{"compound": "tetragonal Sc3CuAs2Te2", "space_group": "No. 115", "method": "r²SCAN", "unit cell volume [Å³]": 233.9, "number of formula units Z": 1}
{"compound": "cubic Na2Te", "space_group": "No. 225", "method": "rVV10", "unit cell volume [Å³]": 388.8, "number of formula units Z": 4}
{"compound": "cubic PdTi6Sb", "space_group": "No. 200", "method": "r²SCAN", "unit cell volume [Å³]": 134.4, "number of formula units Z": 1}
{"compound": "tetragonal CaBeTe2", "space_group": "No. 122", "method": "r²SCAN", "cell volume V (Z = 4) [Å³]": 463.1}
{"compound": "MgRhPt3", "space_group": "Cmcm", "method": "r²SCAN", "unit cell volume [Å³]": 298.8, "number of atoms in the cell": 20}
{"compound": "tetragonal ZnMn2W", "space_group": "No. 123", "method": "PET-OMat-S (machine-learned potential)", "unit-cell volume [Å³]": 52.88, "number of atoms in the cell": 4}
{"compound": "tetragonal AuNiZr", "space_group": "No. 107", "method": "r²SCAN", "conventional cell volume (Z = 2) [Å³]": 99.24}
{"compound": "cubic InCu4Mg", "space_group": "No. 216", "method": "rMS-RPBEl", "cell volume (24 atoms) [Å³]": 344.4}
{"compound": "monoclinic SbAs3Se2Te4", "space_group": "No. 6", "method": "HSE06+D3", "unit-cell volume (10 atoms) [Å³]": 271.7}
{"compound": "trigonal AlGaN2", "space_group": "No. 156", "method": "PET-OMat-S (machine-learned potential)", "cell volume [Å³]": 44.73, "number of formula units Z": 1}
{"compound": "hexagonal Tc3WC2", "space_group": "No. 194", "method": "r²SCAN", "unit cell volume [Å³]": 277.2, "number of formula units Z": 4, "volume per atom [Å³]": 11.55}
{"compound": "orthorhombic Sn2CdPbTeSe3", "space_group": "No. 47", "method": "LDA", "conventional cell volume (Z = 1) [Å³]": 209.5}
{"compound": "monoclinic FeMn3B4", "space_group": "No. 6", "method": "PET-OMat-S (machine-learned potential)", "volume of the unit cell (Z = 1) [Å³]": 66.34}
{"compound": "Sm2Rh3Ge", "space_group": "R-3m", "method": "r²SCAN", "unit cell volume (hexagonal axes, Z = 3) [Å³]": 325.4, "volume per atom [Å³]": 18.08}
{"compound": "Cu", "space_group": "Fm-3m", "method": "PBEsol", "unit cell volume [Å³]": 45.80, "number of atoms in the cell": 4}
{"compound": "monoclinic MnMgO3", "space_group": "No. 12", "method": "HSE06", "volume of the unit cell [Å³]": 831.2, "number of formula units Z": 16}
{"compound": "gallite (GaCuS2)", "method": "PET-MAD-S 1.6+D3(BJ) (machine-learned potential)", "conventional cell volume [Å³]": 293.3, "number of formula units Z": 4}
{"compound": "tetragonal CdAs2", "space_group": "No. 98", "method": "r²SCAN", "unit cell volume [Å³]": 305.5, "number of formula units Z": 4, "volume per atom [Å³]": 25.46}
{"compound": "rhombohedral YRbO2", "space_group": "No. 166", "method": "optB88-vdW", "unit-cell volume (hexagonal axes, Z = 3) [Å³]": 206.0, "volume per atom [Å³]": 17.16}
{"compound": "monoclinic VTiCrS4", "space_group": "No. 8", "method": "r²SCAN", "volume of the conventional unit cell [Å³]": 239.0, "number of formula units Z": 2}
{"compound": "Ga3AlP2Sb2", "space_group": "Cmm2", "method": "rVV10+SOC", "cell volume V (16 atoms) [Å³]": 408.0}
{"compound": "tetragonal BeCuCl4", "space_group": "No. 115", "method": "PBE+D3(BJ)", "unit cell volume (Z = 1) [Å³]": 124.4, "volume per atom [Å³]": 20.73}
{"compound": "orthorhombic AlSrB3O7", "space_group": "No. 67", "method": "r²SCAN", "volume of the unit cell (48 atoms) [Å³]": 422.9}
{"compound": "cubic Cu3As4O6F6", "space_group": "No. 197", "method": "r2SCAN+U", "cell volume (Z = 2) [Å³]": 513.4}
{"compound": "tetragonal Cu3RuTi4", "space_group": "No. 99", "method": "r²SCAN", "unit cell volume (Z = 1) [Å³]": 114.6}
{"compound": "trigonal Cu7Na2S6", "space_group": "No. 156", "method": "r²SCAN", "unit-cell volume [Å³]": 253.5, "number of formula units Z": 1, "volume per atom [Å³]": 16.90}
{"compound": "cubic GaMn3C", "space_group": "No. 221", "method": "r²SCAN", "cell volume [Å³]": 62.95, "number of atoms in the cell": 5}
{"compound": "VTiSi", "space_group": "I4/mmm", "method": "r2SCAN+SOC", "volume of the unit cell (12 atoms) [Å³]": 171.7}
{"compound": "tetragonal Al2GaY", "space_group": "No. 123", "method": "MACE-MPA-0 (machine-learned potential)", "unit cell volume (Z = 1) [Å³]": 77.40}
{"compound": "orthorhombic V2SiGe", "space_group": "No. 47", "method": "PBEsol", "volume of the conventional unit cell (4 atoms) [Å³]": 53.19}
{"compound": "hexagonal AlYO3", "space_group": "No. 185", "method": "r²SCAN", "volume of the conventional unit cell (30 atoms) [Å³]": 349.8}
{"compound": "monoclinic Pt2Ru2Ti3HfSb4", "space_group": "No. 5", "method": "PBEsol", "cell volume V [Å³]": 466.7, "number of atoms in the cell": 24}